First-principles data

Compound	Space group	Theory	Result
tetragonal Ag₂CdSnTe₄	I-42m	HSE06+D3	volume of the conventional unit cell 514.6 Å³; number of formula units Z 2
orthorhombic SrPbAl₄O₈	Pmn2₁	r²SCAN	unit cell volume (28 atoms) 391.7 Å³
tetragonal BaMg₂Ir₂	P4/mmm	PBEsol	volume of the unit cell 108.6 Å³; number of atoms in the cell 5; volume per atom 21.72 Å³
tetragonal Li₂GeWO₆	P4/m	PBEsol	volume of the unit cell 100.9 Å³; number of formula units Z 1
CaZn	Cmcm	PBE	unit cell volume (8 atoms) 212.6 Å³
KReO4	I41/a	r²SCAN	unit cell volume 405.4 Å³; number of formula units Z 4
trigonal HgMgS₂	P3m1	rSCAN	cell volume V (4 atoms) 97.63 Å³
wurtzite SiGe	P6₃mc	PBE	volume of the conventional unit cell 87.53 Å³; number of atoms in the cell 4
tetragonal KLiTl₂O₄	I-42m	r²SCAN	unit cell volume 263.5 Å³; number of atoms in the cell 16; volume per atom 16.47 Å³
tetragonal CaTaPd₆	P4/mmm	r²SCAN	cell volume V 128.6 Å³; number of atoms in the cell 8
monoclinic Sc₂VTe₅	C2/c	r2SCAN+rVV10	cell volume V 913.0 Å³; number of formula units Z 4
monoclinic Cd₂Mg₅Hg₃S₈TeSe	Pm	PBEsol	volume of the unit cell (20 atoms) 501.3 Å³
CoAs	Pnma	r²SCAN	unit cell volume (Z = 4) 104.8 Å³
tetragonal Zn₂GeSe₄	I-42d	r²SCAN	unit-cell volume (28 atoms) 666.6 Å³
monoclinic ZrTaSe₂Te₂	C2/m	r2SCAN+D3(BJ)	volume of the conventional unit cell (Z = 2) 313.4 Å³
cubic Ba₂SrWO₆	Fm-3m	PET-OMAD-S (machine-learned potential)	unit cell volume 629.9 Å³; number of atoms in the cell 40; volume per atom 15.75 Å³
orthorhombic Ni₂O₃	Fddd	r2SCAN+U	unit cell volume 772.8 Å³; number of formula units Z 16; volume per atom 9.660 Å³
hexagonal MoCoP₂	P6₃/mmc	PBEsol	unit cell volume (Z = 2) 102.4 Å³
KAgCl2	R-3m	PET-OMat-S (machine-learned potential)	unit-cell volume (hexagonal axes) 472.0 Å³; number of atoms in the cell 12
orthorhombic SnSi₂	Imma	PBEsol	cell volume V (Z = 4) 291.1 Å³
rhombohedral Mg₂STe	R3m	MACE-MPA-0 (machine-learned potential)	volume of the conventional unit cell (hexagonal axes) 689.8 Å³; number of formula units Z 6; volume per atom 28.74 Å³
tetragonal TaNbRu₄Pt₂	I4/mmm	LDA	conventional cell volume 229.4 Å³; number of atoms in the cell 16
triclinic FeZrF₆	P-1	r2SCAN+U	cell volume (Z = 1) 123.5 Å³
tetragonal Rh₂ZnAl	P4/mmm	vdW-DF2	unit cell volume (4 atoms) 58.80 Å³
monoclinic SnGeS₄	P2/m	PET-MAD-S 1.6+D3(BJ) (machine-learned potential)	unit cell volume 127.7 Å³; number of formula units Z 1; volume per atom 21.29 Å³
tetragonal W₅Mo₄	I4/mmm	HSE06	unit-cell volume 281.6 Å³; number of atoms in the cell 18
triclinic Y₄Zr₃O₁₂	P1	r²SCAN	unit cell volume (19 atoms) 248.9 Å³
hexagonal InAlS₃	P6₁	r²SCAN	cell volume (30 atoms) 714.6 Å³
L21 HfNi₂Sn	-	PET-OMat-S (machine-learned potential)	volume of the conventional unit cell 245.9 Å³; number of formula units Z 4
cubic LiRhIn₂	Fm-3m	PBE	cell volume 278.1 Å³; number of formula units Z 4; volume per atom 17.38 Å³
tetragonal KAgSe	P4/nmm	r2SCAN+rVV10	unit cell volume (6 atoms) 152.3 Å³; volume per atom 25.38 Å³
trigonal TiTaN	P3m1	RPBE	unit cell volume 39.53 Å³; number of formula units Z 1; volume per atom 13.18 Å³